Simulation summary

At the r2SCAN level, RbTlOsF₆ (rubidium thallium osmium fluoride) (P312) shows a nearest neighbours (Os–F) of 1.96 Å, a nearest neighbours (Tl–F) of 2.72 Å and a nearest neighbours (Rb–F) of 2.86 Å.
According to r2SCAN, Y₃NiGe₃ (yttrium nickel germanide) (C2/m) has a nearest neighbours (Ni–Ge) of 2.40 Å, a nearest neighbours (Ge–Ge) of 2.66 Å and a nearest neighbours (Y–Ge) of 2.90 Å.
According to r2SCAN+U, CaFeGe₂O₆ (P2₁/c) has a nearest neighbours (Ge–O) of 1.71 Å, a nearest neighbours (Fe–O) of 2.01 Å and a nearest neighbours (Ca–O) of 2.36 Å.
According to r2SCAN, Hf₆Sn₂As (hafnium tin arsenide) (P6̄2m) has a nearest neighbours (Hf–As) of 2.68 Å and a nearest neighbours (Hf–Sn) of 2.89 Å.
According to r2SCAN+U, ZnMn₃F₈ (zinc manganese fluoride) (C222) has a nearest neighbours (Zn–F) of 2.03 Å and a nearest neighbours (Mn–F) of 2.11 Å.
According to r2SCAN, intermetallic MgCuAu₃ (C2/c) has a nearest neighbours (Cu–Au) of 2.71 Å and a nearest neighbours (Mg–Au) of 2.75 Å.
According to r2SCAN, La₃AmO₇ (lanthanum americium oxide) (Cmcm) has a nearest neighbours (Am–O) of 2.11 Å and a nearest neighbours (La–O) of 2.35 Å.
According to r2SCAN, intermetallic V₅Zn₂Ga₂ (C2/m) has a nearest neighbours (V–V) of 2.53 Å, a nearest neighbours (V–Ga) of 2.55 Å, a nearest neighbours (Zn–Ga) of 2.60 Å and a nearest neighbours (V–Zn) of 2.62 Å.
According to r2SCAN, CaSc₂HfS₆ (calcium scandium hafnium sulfide) (R3) has a nearest neighbours (Hf–S) of 2.53 Å, a nearest neighbours (Sc–S) of 2.53 Å and a nearest neighbours (Ca–S) of 2.74 Å.
At the r2SCAN level, Rb2AgMg2F7 (I4/mmm) shows a nearest neighbours (Mg–F) of 1.94 Å, a nearest neighbours (Ag–F) of 2.77 Å and a nearest neighbours (Rb–F) of 2.82 Å.
At the r2SCAN level, Ac₂Mn₂As₂O₃ (I4/mmm) shows a nearest neighbours (Mn–O) of 2.10 Å, a nearest neighbours (Ac–O) of 2.47 Å and a nearest neighbours (Mn–As) of 2.66 Å.
According to r2SCAN+rVV10, SrPtSb (P63/mmc) has a nearest neighbours (Pt–Sb) of 2.60 Å, a nearest neighbours (Sr–Pt) of 3.43 Å and a nearest neighbours (Sr–Sb) of 3.44 Å.